First-principles data

At the GGA-PBE level, FeB-type zirconium monogermanide shows a bulk modulus of 124 GPa.
According to r²SCAN, AgCu2Al in No. 164 has a bulk modulus of 125 GPa.
At the PET-OMAD-S (machine-learned potential) level, Li2TaVSe6 in No. 146 shows a bulk modulus of 44 GPa.
At the GGA-PBEsol level, Rb in Im-3m shows a bulk modulus of 3 GPa. Measurements on it find a bulk modulus of 2.6 GPa (cubic, 298 K).
At the GGA-PBEsol level, La6AlInN2 in No. 225 shows a bulk modulus of 72 GPa.
According to r²SCAN, Sc2HfTe3 in No. 148 has a bulk modulus of 65 GPa.
At the MACE-MPA-0 (machine-learned potential) level, VZr2CN2 in No. 107 shows a bulk modulus of 233 GPa.
According to GGA-PBEsol, chalcopyrite magnesium germanium diphosphide has a bulk modulus of 69 GPa.